Computed values

Calculations on cubic Ti₃MoC₄ (Pm3̄m, cubic) with r²SCAN yield a cell volume V (Z = 1) of 80.88 Å³.
With optB88-vdW, we obtain for orthorhombic Au₂SnGeTe₄ (Fmm2, orthorhombic) a unit cell volume of 1082 Å³, a number of formula units Z of 4 and a volume per atom of 33.80 Å³.
With HSE06, we obtain for triclinic Sr₁₂Al₁₄O₃₃ (P1, triclinic) a cell volume of 940.5 Å³ and a number of formula units Z of 1.
With r²SCAN, we obtain for hexagonal CeRuAl (P6̄2m, hexagonal) a unit cell volume (9 atoms) of 171.7 Å³ and a volume per atom of 19.08 Å³.
With r²SCAN, we obtain for hexagonal Zr₂Ru₁₂P₇ (P6̄, hexagonal) a unit cell volume of 290.2 Å³ and a number of atoms in the cell of 21.
Calculations on trigonal Hf₂NbN₃ (P3̄m1, trigonal) with PET-OMat-S (machine-learned potential) yield a conventional cell volume (6 atoms) of 68.80 Å³ and a volume per atom of 11.47 Å³.
Calculations on orthorhombic AgScS₂ (Pnma, orthorhombic) with r²SCAN yield a unit cell volume of 319.5 Å³ and a number of atoms in the cell of 16.
With revTPSS, we obtain for rhombohedral Al₄C₃ a volume of the conventional unit cell (hexagonal axes, Z = 3) of 241.7 Å³.
With r²SCAN, we obtain for tetragonal DyScSb (P4/nmm, tetragonal) a unit cell volume (6 atoms) of 153.1 Å³.
Calculations on AuAg3 (Pmm2) with EAM (force field) yield a unit-cell volume (Z = 1) of 67.83 Å³ and a volume per atom of 16.96 Å³.
Calculations on rhombohedral CuSc₂O (R3m, rhombohedral) with SevenNet-l3i5 (machine-learned potential) (remark: doubtful: it relaxed to a cell whose proportions differ from the given one's by over 8%) yield a volume of the conventional unit cell (hexagonal axes) of 188.9 Å³ and a number of formula units Z of 3.
With r²SCAN, we obtain for tetragonal Cu₂AuAl (I4̄m2, tetragonal) a cell volume (8 atoms) of 108.9 Å³.
Calculations on Ba3NbSn2O9 (P-3m1) with HSE06 yield a unit-cell volume of 218.0 Å³ and a number of atoms in the cell of 15.
Calculations on SrPdH6 (R-3m) with r²SCAN yield a cell volume (hexagonal axes) of 248.9 Å³, a number of atoms in the cell of 24 and a volume per atom of 10.37 Å³.
With r2SCAN+rVV10, we obtain for monoclinic LuAgTe₂ (P2/m, monoclinic) a unit cell volume (8 atoms) of 242.1 Å³.
Calculations on trigonal SrCaSi₄ (P3̄m1, trigonal) with LDA yield a unit-cell volume of 127.2 Å³ and a number of formula units Z of 1.